When tetragonal Ti3NbIn2 in P4/mmm, tetragonal is calculated with r²SCAN, the average Bader volume of Ti is 13.2 Å3, the average Bader volume of Nb is 21.4 Å3 and the average Bader volume of In is 25.1 Å3.
When tetragonal VCuSi2 in P4/nmm, tetragonal is calculated with r²SCAN, the average Bader volume of V is 10.0 Å3, the average Bader volume of Cu is 11.5 Å3 and the average Bader volume of Si is 14.3 Å3.
We ran r²SCAN on BaAu11Si in C2/m and found that its average Bader volume of Ba is 23.7 Å3, its average Bader volume of Au is 19.8 Å3 and its average Bader volume of Si is 12.0 Å3.
When MnFeRh6 in P4/mmm is calculated with r²SCAN, the average Bader volume of Mn is 9.8 Å3, the average Bader volume of Fe is 9.8 Å3 and the average Bader volume of Rh is 14.8 Å3.
When trigonal BaSrZn2O2Te2 in P3m1, trigonal is calculated with r²SCAN, the average Bader volume of Ba is 27.1 Å3, the average Bader volume of Sr is 19.6 Å3, the average Bader volume of Zn is 15.2 Å3, the average Bader volume of O is 18.7 Å3 and the average Bader volume of Te is 41.4 Å3.
We ran r²SCAN on orthorhombic La2Zn in Pnma, orthorhombic and found that its average Bader volume of La is 28.7 Å3 and its average Bader volume of Zn is 31.1 Å3.
When tetragonal Ce2PbH2 in I4/mmm, tetragonal is calculated with r²SCAN, the average Bader volume of Ce is 22.3 Å3, the average Bader volume of Pb is 38.6 Å3 and the average Bader volume of H is 8.2 Å3.
When rhombohedral Ba3La3YSe8 in R-3m, rhombohedral is calculated with r2SCAN+rVV10, the average Bader volume of Ba is 28.5 Å3, the average Bader volume of La is 23.2 Å3, the average Bader volume of Y is 15.7 Å3 and the average Bader volume of Se is 39.2 Å3.
We ran r²SCAN on monoclinic La2Zn2Al in C2/m, monoclinic and found that its average Bader volume of La is 26.4 Å3, its average Bader volume of Zn is 25.1 Å3 and its average Bader volume of Al is 21.1 Å3.
When monoclinic Mg2Pd4Ga3 in C2/m, monoclinic is calculated with r²SCAN, the average Bader volume of Mg is 5.5 Å3, the average Bader volume of Pd is 20.9 Å3 and the average Bader volume of Ga is 15.2 Å3.
When LaAg5 in P6/mmm is calculated with r²SCAN, the average Bader volume of La is 23.3 Å3 and the average Bader volume of Ag is 21.2 Å3.
When tetragonal WPt3Zn2 in P4/mmm, tetragonal is calculated with r²SCAN, the average Bader volume of W is 13.2 Å3, the average Bader volume of Pt is 17.7 Å3 and the average Bader volume of Zn is 10.5 Å3.
We ran r²SCAN on Na2Sc2ZrS6 in C2/m and found that its average Bader volume of Na is 9.3 Å3, its average Bader volume of Sc is 10.0 Å3, its average Bader volume of Zr is 12.3 Å3 and its average Bader volume of S is 31.5 Å3.
When MnNiPd6 in P4/mmm is calculated with r²SCAN, the average Bader volume of Mn is 10.7 Å3, the average Bader volume of Ni is 11.2 Å3 and the average Bader volume of Pd is 15.6 Å3.
When tetragonal CsPb2Br5 is calculated with r2SCAN+rVV10, the average Bader volume of Cs is 36.2 Å3, the average Bader volume of Pb is 24.2 Å3 and the average Bader volume of Br is 36.6 Å3.
We ran r²SCAN on tetragonal CaYMgAl in P4mm, tetragonal and found that its average Bader volume of Ca is 16.3 Å3, its average Bader volume of Y is 20.8 Å3, its average Bader volume of Mg is 32.1 Å3 and its average Bader volume of Al is 37.8 Å3.
When β-Ge3N4 in P63/m is calculated with r²SCAN, the average Bader volume of Ge is 8.5 Å3 and the average Bader volume of N is 15.0 Å3.
When triclinic Ca2MgFe(CO3)4 in P-1, triclinic is calculated with r2SCAN+U, the average Bader volume of Ca is 11.9 Å3, the average Bader volume of Mg is 4.7 Å3, the average Bader volume of Fe is 9.6 Å3, the average Bader volume of C is 3.0 Å3 and the average Bader volume of O is 13.8 Å3.
When orthorhombic FrNiTiOF5 in Imma, orthorhombic is calculated with r2SCAN+U, the average Bader volume of Fr is 39.6 Å3, the average Bader volume of Ni is 8.7 Å3, the average Bader volume of Ti is 6.6 Å3, the average Bader volume of O is 15.0 Å3 and the average Bader volume of F is 13.8 Å3.
When hexagonal MnNi6Sn in P-6m2, hexagonal is calculated with r²SCAN, the average Bader volume of Mn is 10.8 Å3, the average Bader volume of Ni is 11.8 Å3 and the average Bader volume of Sn is 14.7 Å3.
We ran r²SCAN on monoclinic Ag2HfF7 in C2/c, monoclinic and found that its average Bader volume of Ag is 16.3 Å3, its average Bader volume of Hf is 9.0 Å3 and its average Bader volume of F is 11.1 Å3.
We ran r²SCAN on monoclinic SrCa3Cu in P2_1/m, monoclinic and found that its average Bader volume of Sr is 40.8 Å3, its average Bader volume of Ca is 33.7 Å3 and its average Bader volume of Cu is 40.2 Å3.
When monoclinic MnPd4Sn in C2/m, monoclinic is calculated with r²SCAN, the average Bader volume of Mn is 11.3 Å3, the average Bader volume of Pd is 16.8 Å3 and the average Bader volume of Sn is 15.8 Å3.
We ran r²SCAN on rhombohedral CsK(BH4)2 in R-3m, rhombohedral and found that its average Bader volume of Cs is 38.7 Å3, its average Bader volume of K is 21.6 Å3, its average Bader volume of B is 4.1 Å3 and its average Bader volume of H is 12.1 Å3.
We ran r²SCAN on monoclinic RbCN5O3 in P2_1/c, monoclinic and found that its average Bader volume of Rb is 27.5 Å3, its average Bader volume of C is 5.4 Å3, its average Bader volume of N is 11.4 Å3 and its average Bader volume of O is 16.0 Å3.
When monoclinic Mg4Ag3Zn2 in C2/m, monoclinic is calculated with r²SCAN, the average Bader volume of Mg is 6.4 Å3, the average Bader volume of Ag is 27.5 Å3 and the average Bader volume of Zn is 25.2 Å3.
When hexagonal Fr2NaSb in P6_3/mmc, hexagonal is calculated with r2SCAN+rVV10, the average Bader volume of Fr is 49.1 Å3, the average Bader volume of Na is 14.1 Å3 and the average Bader volume of Sb is 71.8 Å3.
When rhombohedral Ag6ReBr12 in R-3, rhombohedral is calculated with r2SCAN+rVV10, the average Bader volume of Ag is 20.2 Å3, the average Bader volume of Re is 14.6 Å3 and the average Bader volume of Br is 30.8 Å3.
We ran r²SCAN on NaBa2Cu3S5 in C2/m and found that its average Bader volume of Na is 9.1 Å3, its average Bader volume of Ba is 25.9 Å3, its average Bader volume of Cu is 12.5 Å3 and its average Bader volume of S is 27.3 Å3.
When rhombohedral Sc2CrZrS6 in R3, rhombohedral is calculated with r²SCAN, the average Bader volume of Sc is 10.2 Å3, the average Bader volume of Cr is 10.9 Å3, the average Bader volume of Zr is 12.8 Å3 and the average Bader volume of S is 26.9 Å3.
We ran r2SCAN+rVV10 on tetragonal Sr8Bi5Te in I-4, tetragonal and found that its average Bader volume of Sr is 22.0 Å3, its average Bader volume of Bi is 56.7 Å3 and its average Bader volume of Te is 52.6 Å3.
When Cu2NiSnS4 in P1 is calculated with r²SCAN, the average Bader volume of Cu is 13.6 Å3, the average Bader volume of Ni is 13.0 Å3, the average Bader volume of Sn is 18.5 Å3 and the average Bader volume of S is 23.7 Å3.